Within PET-OMAD-S (machine-learned potential), Mg₄CaGe₃ (space group P4/mmm) is found to have a unit-cell volume of 173.4 Å³ and a number of atoms in the cell of 8. Within HSE, zirconium(IV) sulfide (space group P2₁/m) is found to have a unit cell volume (6 atoms) of 121.8 Å³ and a volume per atom of 20.30 Å³. ZnGdSbO (space group P4/nmm) was studied in r²SCAN, where its unit cell volume (8 atoms) equals 159.0 Å³. Pb₂GeTe₃ (space group P3m1) was studied in GGA-PBE, where its cell volume equals 398.4 Å³ and its number of formula units Z equals 2. Zr₄GeC₂As (space group P-6m2) was studied in r²SCAN, where its unit cell volume (Z = 1) equals 132.4 Å³. Within GGA-PBE, TcRe₂C (space group P-6m2) is found to have a volume of the conventional unit cell (Z = 1) of 49.72 Å³ and a volume per atom of 12.43 Å³. AuCl3 (space group P21/c) was studied in GGA-PBE (remark: it relaxed far from the starting structure), where its volume of the conventional unit cell equals 549.3 Å³ and its number of atoms in the cell equals 16. GaIn₂P₃ (space group I-4m2) was studied in r²SCAN, where its volume of the conventional unit cell (Z = 2) equals 285.8 Å³. Within GFN1-xTB (tight binding), Nb5S4 (space group I4/m) is found to have a unit cell volume (18 atoms) of 314.2 Å³. fcc Ir (space group Fm-3m) was studied in GFN1-xTB (tight binding), where its volume of the unit cell (4 atoms) equals 61.02 Å³ and its volume per atom equals 15.25 Å³. Zn₄TiHf (space group Pmmm) was studied in r²SCAN, where its unit cell volume equals 94.51 Å³, its number of formula units Z equals 1 and its volume per atom equals 15.75 Å³. Within PET-MAD-S 1.6 (machine-learned potential), SrCu2O3 (space group Cmmm) is found to have a unit cell volume (12 atoms) of 158.2 Å³ and a volume per atom of 13.18 Å³.